Calculated properties

compound  symmetry  method  result
Ga₂InP₃  C2/m  DFT (r2SCAN)  unit cell volume (Z = 4) 530.4 Å³
PtGeSi  F4̄3m  HSEsol  volume of the conventional unit cell 198.2 Å³; number of formula units Z 4
SrCaAu2Zn2  P-3m1  SevenNet-0 (machine-learned potential)  unit-cell volume 142.7 Å³; number of atoms in the cell 6; volume per atom 23.79 Å³
Mn6Al2O  P-3m1  DFT (r2SCAN)  cell volume (Z = 1) 122.1 Å³
BeCaNH  P3m1  DFT (r2SCAN)  unit cell volume (Z = 1) 40.98 Å³
HfTa2W8  C2/m  PET-OMat-S (machine-learned potential)  unit cell volume 370.6 Å³; number of formula units Z 2; volume per atom 16.85 Å³
TmRhO3  Pnma  r2SCAN+rVV10  volume of the conventional unit cell 218.4 Å³; number of atoms in the cell 20
Nb₃Li₂NaN₆  C2/m  DFT (r2SCAN)  volume of the unit cell (24 atoms) 264.2 Å³; volume per atom 11.01 Å³
TaZrC₂  P4/mmm  DFT (r2SCAN)  unit-cell volume (4 atoms) 48.00 Å³; volume per atom 12.00 Å³
Cs2GeO3  Cmcm  r2SCAN0  unit cell volume (Z = 4) 528.0 Å³; volume per atom 22.00 Å³
GaAlP₂O₈  C2  DFT (r2SCAN)  cell volume V 340.6 Å³; number of atoms in the cell 24; volume per atom 14.19 Å³
NiMnS₂O₈  P3̄m1  MACE-MPA-0 (machine-learned potential)  unit cell volume (Z = 1) 143.9 Å³